Computed values

| Crystal | Symmetry | Theory | Result |
|---|---|---|---|
| TaNbCrRu | F4̄3m | r2SCAN | bare conduction-electron plasma energy Ep 3.94 eV; ħω of the lowest plasmon 10.82 eV; −ε′/ε″ (633 nm) 0.07; solar absorptance of an opaque sample 37 %; light transmittance τv of a 10 nm layer 10 %; average imaginary part of the interband relative permittivity (800–2500 nm) 41 |
| Pt₈As | I4/mmm | r2SCAN | bare conduction-electron plasma energy Ep 5.06 eV; smallest principal Drude plasma energy ħω_p 4.87 eV; −ε′/ε″ (633 nm) 0.55; solar absorptance of an opaque sample 27 %; light transmittance τv of a 10 nm layer 12 %; energy width ΔE of the hyperbolic window 0.00 eV |
| Ru₅IrGa₆ | Immm | r2SCAN | bare conduction-electron plasma energy Ep 6.47 eV; smallest principal Drude plasma energy ħω_p 6.16 eV; ħω of the lowest plasmon 19.74 eV; solar absorptance of an opaque sample 38 %; light transmittance τv of a 10 nm layer 44 %; energy width ΔE of the hyperbolic window 0.00 eV |
| ZrTiNi₂Cu₂Al₂ | P4̄m2 | r2SCAN | bare conduction-electron plasma energy Ep 3.36 eV; smallest principal Drude plasma energy ħω_p 3.31 eV; ħω of the lowest plasmon 15.62 eV; solar absorptance of an opaque sample 48 %; light transmittance τv of a 10 nm layer 30 %; energy width ΔE of the hyperbolic window 0.00 eV |
| Pd₈Al₂Te | C2/m | r2SCAN | bare conduction-electron plasma energy Ep 4.62 eV; smallest principal Drude plasma energy ħω_p 3.74 eV; −ε′/ε″ (633 nm) 0.22; solar absorptance of an opaque sample 39 %; light transmittance τv of a 10 nm layer 28 %; energy width ΔE of the hyperbolic window 0.00 eV |
| Zr₃NiPt₂ZnGa₂ | Amm2 | r2SCAN | bare conduction-electron plasma energy Ep 3.29 eV; smallest principal Drude plasma energy ħω_p 1.25 eV; ħω of the lowest plasmon 14.61 eV; solar absorptance of an opaque sample 44 %; light transmittance τv of a 10 nm layer 19 %; energy width ΔE of the hyperbolic window 0.55 eV |
| Pt₉Sn₂Sb | P4/mmm | r2SCAN | bare conduction-electron plasma energy Ep 2.60 eV; smallest principal Drude plasma energy ħω_p 2.23 eV; ħω of the lowest plasmon 22.31 eV; solar absorptance of an opaque sample 45 %; light transmittance τv of a 10 nm layer 10 %; energy width ΔE of the hyperbolic window 0.00 eV |
| Ca₃RhCu | Pmmn | r2SCAN | bare conduction-electron plasma energy Ep 3.43 eV; smallest principal Drude plasma energy ħω_p 2.93 eV; ħω of the lowest plasmon 9.76 eV; −ε′/ε″ (633 nm) 0.23; solar absorptance of an opaque sample 43 %; light transmittance τv of a 10 nm layer 36 % |